r2SCAN+rVV10 predicts that monoclinic CrNiTe2 (space group P21/c) has an interlayer sliding barrier of 4.07 meV/Å² and a barrier height for layer gliding (at the higher-barrier gap where there are two) of 4.07 meV/Å².
r2SCAN+rVV10 gives rhombohedral Co3TeO8 (space group R-3m) an interlayer sliding barrier of 2.05 meV/Å² and a barrier height for layer gliding (at the higher-barrier gap where there are two) of 2.05 meV/Å².
r2SCAN+rVV10 predicts that triclinic RuBiO5 (space group P1) has an interlayer sliding barrier of 5.45 meV/Å².
r2SCAN+D4 gives Bi2Te3 (space group P-31c) an interlayer sliding barrier of 0.48 meV/Å² and a barrier height for layer gliding (at the higher-barrier gap where there are two) of 0.48 meV/Å².
r2SCAN+rVV10 gives trigonal In2S3 an interlayer sliding barrier of 1.98 meV/Å².